* BN (F-43m): MS2 unit-cell volume (8 atoms) 46.72 Å³
* IrLiKCl6 (P-31c): r2SCAN+rVV10 unit-cell volume (18 atoms) 464.2 Å³
* RuThC6 (P6/mmm): r2SCAN+rVV10 unit-cell volume 191.4 Å³, number of atoms in the cell 16, volume per atom 11.96 Å³
* CdO (P4_2/mnm): PBE+D4 unit-cell volume 139.9 Å³, number of formula units Z 4, volume per atom 17.49 Å³
* B6S (Pmna): r2SCAN+rVV10 unit-cell volume (Z = 4) 251.4 Å³
* MnCo3Zn2 (Cmmm): r²SCAN unit-cell volume (Z = 4) 284.6 Å³
* Cd3CTe (Pmmm): GGA-PBE unit-cell volume (5 atoms) 118.5 Å³, volume per atom 23.70 Å³
* Co4MnTiGe2 (P4/mmm): r²SCAN unit-cell volume (Z = 1) 95.04 Å³
* Al4MoTi (P2/c): GGA-PBEsol unit-cell volume 185.4 Å³, number of atoms in the cell 12, volume per atom 15.45 Å³
* Al6MnTa6 (R-3m): r²SCAN unit-cell volume (hexagonal axes, Z = 3) 620.5 Å³, volume per atom 15.91 Å³
* VRbO3 (Pbcm): r²SCAN unit-cell volume 344.2 Å³, number of formula units Z 4, volume per atom 17.21 Å³
* Hf2Y3N4 (P-3m1): rev-vdW-DF2 unit-cell volume 133.7 Å³, number of atoms in the cell 9, volume per atom 14.86 Å³
* InCu5 (C2/m): r²SCAN unit-cell volume 156.6 Å³, number of formula units Z 2, volume per atom 13.05 Å³
* In2Tl2Rb5I9 (P-3m1): r²SCAN unit-cell volume 853.7 Å³, number of atoms in the cell 18, volume per atom 47.43 Å³
* SrSn3S4 (Cm): r²SCAN unit-cell volume 420.8 Å³, number of formula units Z 2
* Y2La3Cd (P4/mmm): mBEEF unit-cell volume 202.8 Å³, number of atoms in the cell 6
* B2 MgLi: GGA-PBEsol unit-cell volume 39.73 Å³, number of atoms in the cell 2
* RuLaSbO6 (P312): vdW-DF-cx unit-cell volume (9 atoms) 126.7 Å³, volume per atom 14.07 Å³
* Ti2CoS4 (C2/m): r²SCAN unit-cell volume 228.3 Å³, number of atoms in the cell 14
* Lu8Si4O21 (P1): r²SCAN unit-cell volume (Z = 1) 416.5 Å³
* AlZr2 (I4/mcm): EAM (force field) unit-cell volume 256.3 Å³, number of atoms in the cell 12, volume per atom 21.36 Å³
* In2Se (R-3m): BLYP unit-cell volume (hexagonal axes, 18 atoms) 669.0 Å³
* Li2AgAuSnS4 (I222): GGA-PBEsol unit-cell volume (18 atoms) 373.3 Å³
* SrPt2GeAl (I-4m2): GGA-PBEsol unit-cell volume 196.0 Å³, number of atoms in the cell 10, volume per atom 19.60 Å³
* HgHf2Se (P6_3/mmc): r²SCAN unit-cell volume 165.5 Å³, number of formula units Z 2
* Fe2Ni9Cu (P4/mmm): GGA-PBEsol unit-cell volume (12 atoms) 126.9 Å³, volume per atom 10.58 Å³
* monoclinic HfO2 (P2_1/c): r2SCANh unit-cell volume (Z = 4) 137.8 Å³
* NbTi2RuN4 (P3m1): GGA-PBEsol unit-cell volume (8 atoms) 78.70 Å³, volume per atom 9.837 Å³
* Cs2Cu3CdSe4 (P42/mcm): r²SCAN unit-cell volume 514.4 Å³, number of formula units Z 2
* ZrTiO4 (P2/c): GGA-PBEsol unit-cell volume 152.7 Å³, number of atoms in the cell 12
* Al2AsSb (R3m): LDA unit-cell volume (hexagonal axes) 613.2 Å³, number of formula units Z 6
* Al6Ga2Fe (P-62m): WC unit-cell volume (Z = 1) 141.1 Å³